Computed values

At the GGA-PBEsol level, Yb2SO (space group P4/mmm) shows a cell volume V (Z = 1) of 70.08 Å³.
At the r²SCAN level, YScAl2 (space group P4/mmm) shows a cell volume V (Z = 1) of 85.40 Å³.
According to rVV10, C22H32S4 (space group P-1) has a cell volume V (Z = 1) of 508.2 Å³ and a volume per atom of 8.763 Å³.
According to SG4, SrPdP (space group I41md) has a cell volume V of 252.3 Å³, a number of formula units Z of 4 and a volume per atom of 21.03 Å³.
At the PBE+D3(BJ) level, MoTaS2Se2 (space group P3m1) shows a cell volume V (Z = 1) of 115.4 Å³.
At the r²SCAN level, the Pa-Pd-Tl compound PaPd6Tl (space group P4/mmm) shows a cell volume V (8 atoms) of 136.4 Å³.
At the GGA-PBE level, lithium copper mercury iodide (LiCuHgI4) (space group P222) shows a cell volume V (Z = 1) of 256.8 Å³.
At the GGA-PBEsol level, SnAl4SiS2 (space group I-4) shows a cell volume V (16 atoms) of 367.5 Å³ and a volume per atom of 22.97 Å³.
According to MS-PBEl, the Rh-Zn-Al compound Rh2ZnAl (space group P4/mmm) has a cell volume V (4 atoms) of 53.14 Å³ and a volume per atom of 13.29 Å³.
According to GGA-PBEsol, CdGeSTe (space group R3m) has a cell volume V (hexagonal axes) of 274.2 Å³, a number of atoms in the cell of 12 and a volume per atom of 22.85 Å³.
According to r²SCAN, protactinium iron antimonide (PaFeSb) (space group F-43m) has a cell volume V of 255.4 Å³, a number of formula units Z of 4 and a volume per atom of 21.28 Å³.
At the MACE-MPA-0 (machine-learned potential) level, CuCo (space group R-3m) shows a cell volume V (hexagonal axes) of 68.69 Å³ and a number of formula units Z of 3.
According to r²SCAN, cesium cobalt tungsten nitride (Cs4Co2W2N7) (space group P-1) has a cell volume V (Z = 1) of 331.4 Å³.
At the r²SCAN level, yttrium hafnium rhodium silicide (Y3Hf3Rh9Si2) (space group P-62m) shows a cell volume V of 290.7 Å³, a number of atoms in the cell of 17 and a volume per atom of 17.10 Å³.
According to PET-OMat-S (machine-learned potential), rock-salt AgF (space group Fm-3m) has a cell volume V of 126.5 Å³ and a number of atoms in the cell of 8.
At the r²SCAN level, Sr24Sb8PoB8O23 (space group Amm2) shows a cell volume V (128 atoms) of 2828 Å³ and a volume per atom of 22.09 Å³.
According to GGA-PBEsol, the Hf-In-Sn compound Hf2In4Sn (space group P4/mbm) has a cell volume V of 317.1 Å³ and a number of atoms in the cell of 14.
According to LDA, cubic CsSnBr3 (space group Pm-3m) has a cell volume V of 183.6 Å³ and a number of formula units Z of 1.
At the GGA-PBEsol level, magnesium cadmium zinc oxide (MgCdZnO3) (space group Imm2) shows a cell volume V of 157.4 Å³ and a number of formula units Z of 2.
According to r2SCAN+rVV10, hafnium antimonide (Hf2Sb3) (space group P4/nmm) has a cell volume V of 236.4 Å³, a number of atoms in the cell of 10 and a volume per atom of 23.64 Å³.
At the MACE-MPA-0+D3(BJ) (machine-learned potential) level, Al2TeO6 (space group Cmmm) shows a cell volume V of 356.2 Å³ and a number of formula units Z of 4.
According to GGA-PBEsol, tantalum vanadium selenide (TaVSe8) (space group P422) has a cell volume V of 212.2 Å³ and a number of formula units Z of 1.
At the GGA-PBEsol level, lithium bismuth niobium oxide (LiBi4Nb3O14) (space group C2/c) shows a cell volume V (Z = 4) of 1182 Å³.
At the r²SCAN level, HfNb2Au9 (space group P-3m1) shows a cell volume V of 216.5 Å³ and a number of formula units Z of 1.
According to MACE-MPA-0+D3(BJ) (machine-learned potential), magnesium zinc oxide (Mg2Zn3O5) (space group Imm2) has a cell volume V (20 atoms) of 241.0 Å³ and a volume per atom of 12.05 Å³.
According to optB86b-vdW, RbIrAs (space group P4/nmm) has a cell volume V of 178.4 Å³ and a number of formula units Z of 2.
According to GGA-PBEsol, the Sc-Zn-Ga compound ScZnGa5 (space group P4/mmm) has a cell volume V of 121.5 Å³ and a number of atoms in the cell of 7.
At the r²SCAN level, lanthanum yttrium nickel telluride (LaY3NiTe4) (space group R3m) shows a cell volume V (hexagonal axes, 27 atoms) of 750.6 Å³ and a volume per atom of 27.80 Å³.
At the GGA-PBEsol level, fluorite-type BaF2 (remark: doubtful) shows a cell volume V (12 atoms) of 230.5 Å³.
At the EAM (force field) level, CoMo (space group R-3m) (remark: not the ground state) shows a cell volume V (hexagonal axes, 6 atoms) of 84.19 Å³.
At the HSE06+D3 level, beryllium hydride (BeH2) (space group Ibam) shows a cell volume V (Z = 4) of 111.6 Å³.
At the GGA-PBE level, chromium carbide (Cr3C2) (space group Pnma) shows a cell volume V (20 atoms) of 175.2 Å³.